O5 V2 [Pnma] / r2SCAN+rVV10 / V root mean square displacement (1D RMSD) at 298 K: 0.082 angstrom / O root mean square displacement (1D RMSD) at 298 K: 0.111 angstrom
CrOF3 [P41] / r2SCAN+U / energy separation between the spin-up and spin-down valence band maxima: 1.31 eV / spin splitting between the conduction band edges: 0.84 eV
At1 Fr1 Mn1 O6 [P312], neutral Mn self-interstitial, simulation box of 27 atoms / HSE06 (remark: not the ground state) / calculated largest energy gap near the Fermi level: 0.606 eV / calculated E_gap (HOMO-LUMO): 0.551 eV / total magnetic moment per cell: 12 Bohr magnetons / highest spin moment of any atom: 4.691 Bohr magnetons
Am1 I4 O12 Pd1 [P1] / r²SCAN / net magnetic moment μ: 0.4 μB per atom
TiPd2Zn [I4/mmm] / r²SCAN / lightness (L*): 78 / colour parameter a*: -2 / yellowness (b*): 6 / CIE 1976 a,b chroma: 6
As3 Au1 La2 Pt4 [P-4m2] / r²SCAN / volume per atom: 20 Å³/atom
Na3AcSc2Te6 [C2/m] / r2SCAN+rVV10 / 3d orbital population per Sc atom (occupied states): 1.6 / barycentre of the filled part of the Sc 3d band referenced to the valence band edge Ev: -1.86 eV / 6d orbital population per Ac atom (occupied states): 2.0 / 5f orbital population per Ac atom (occupied states): 0.5 / barycentre of the filled part of the Ac 5f band referenced to the valence band edge Ev: -2.60 eV / 5s orbital population per Te atom (occupied states): 1.7
Cl2 Er1 O3 Rb1 Se1 [P21/c] / r²SCAN / average QTAIM atomic volume of Rb: 29.0 Å3 / average QTAIM atomic volume of Er: 12.9 Å3 / average QTAIM atomic volume of Se: 18.3 Å3 / average QTAIM atomic volume of Cl: 36.5 Å3 / average QTAIM atomic volume of O: 15.2 Å3
Mn2Pd5Pt2 [P-1] / r²SCAN / average QTAIM atomic volume of Mn: 10.5 Å3 / average QTAIM atomic volume of Pd: 15.4 Å3 / average QTAIM atomic volume of Pt: 18.2 Å3
Au1 Ba1 Ga1 Pd1 [R3m] / HSE06 (remark: without LO-TO splitting) / highest Γ-point phonon frequency: 170 cm-1
In1 Mg1 Pd1 Sb3 [R3m] / r2SCAN+rVV10 / ΔHf: -0.2 eV atom⁻¹
(110) Pt3 Rh2 surface [I4/mmm], slab thickness = 7.7 Å / BEEF-vdW / density of states N(E) averaged over approximately EF ± 0.2 eV: 1.737 states/eV per atom
In2 Lu1 Y3 Zn2 [I4mm] / HSE06 / incompressibility: 63 GPa
AlP0.3125As0.6875/Ga0.8125Al0.1875As interface on a (001) Al0.375Ga0.625As substrate / HSE06+SOC / conduction band offset (Ga0.8125Al0.1875As relative to AlP0.3125As0.6875): 0.179 eV / valence band offset (AlP0.3125As0.6875 relative to Ga0.8125Al0.1875As): -0.575 eV / calculated energy gap of AlP0.3125As0.6875: 1.922 eV / calculated energy gap of Ga0.8125Al0.1875As: 1.526 eV
Cr1 Nb3 V2 [Cmmm], under biaxial strain of +3.6% in the (001) plane, other dimensions fixed / HSE06 / density of states N(E) averaged over approximately EF ± 0.2 eV: 0.860 states/eV per atom / E(ε) − E(0): 49.55 meV per atom / ⟨σ∥⟩ (tension positive): 13.37 GPa
ScRh3(100) grown on cubic TaN(100) / r2SCAN+rVV10 / ideal work of separation (W_sep): 4.04 J m⁻² / minimum atom–atom distance between film and substrate: 2.32 angstrom / Φ(ScRh3) − Φ(TaN): 1.87 eV
C20H28N6O6 [P-1] / r2SCAN+rVV10 / bulk/shear modulus ratio: 2.03 / longitudinal wave velocity: 4.03 km/s / shear wave velocity: 2.20 km/s / vm: 2.45 km/s / Debye temperature (ΘD): 359 K / minimum lattice thermal conductivity: 1.1 W/mK
Fe9 La1 Zr2 [R-3m] / r²SCAN / minimum Fe–Fe interatomic distance: 2.47 angstrom / closest Zr–Fe contact distance: 2.90 angstrom / closest La–Fe contact distance: 2.93 angstrom
Y2Ni3Ru [R-3m] / r²SCAN / product of resistivity and electron mean free path along the least favourable axis: 16.1 ×10⁻¹⁶ Ω m²
TaMn4Pt [F-43m] / HSE06 / volume per atom: 12 Å³/atom
VCr2Ga [Ama2], at 300 K / r²SCAN / heat-carrier mean free path (median): 28 nm / median phonon group velocity (heat-carrying modes): 2.8 km/s / median τph (heat carriers): 12 ps
(110) Br4 Li2 Mg1 surface [Cmmm], top layer half a plane of Li, then 2 Br, from the bulk band edges / r²SCAN / CBM depth below vacuum: 1.0 eV
Ag1 Ba2 Sb1 [Fm-3m], 300 K / r2SCAN+rVV10 / phonon frequency below which 50% of the heat is carried: 42 cm-1 / phonon frequency below which 90% of the heat is carried: 78 cm-1
Ga2 O4 Sr1 [C2], using the SrAl2O4 cell parameters / r²SCAN (remark: without LO-TO splitting) / highest Γ-point phonon frequency: 805 cm-1
Cu11 In9 [P2/m], Pb atom occupying an In lattice site (site 1 of 5), 1/18 substitution / HSE06 (remark: doubtful) / substitution energy: 0.7 eV
CaCoO3 [P-1] / r2SCAN+U / me* at 21° from [10−1]: 14 m₀ / me* at 12° from [1−11]: 25 m₀ / electron effective mass at 20° from the normal to the ac plane: 39 m₀
Cs1 S7 Sc1 V2 [C2] / r2SCAN+rVV10 / volume per atom: 26 Å³/atom
Ag2 F6 In1 [P21/c] / r²SCAN / density: 5.12 g/cm³
Al1 Ga1 N7 Sc5 [R3m], ε_biax = -0.5% in the (0001) plane / r²SCAN / E(ε) − E(0): 1.018 meV per atom / ⟨σ∥⟩ (tension positive): -2.686 GPa
perovskite BaZrS3 [Pnma] / r2SCAN+rVV10 / volume per atom: 25 Å³/atom
(100) marcasite-type NiSb2 surface, top layer half a plane of Ni, then Sb / r²SCAN / specific surface energy: 0.8 J m⁻²
Mg1 Zr8 [I4/mmm] / r²SCAN / number of electrons outside the atoms per formula unit: 0.10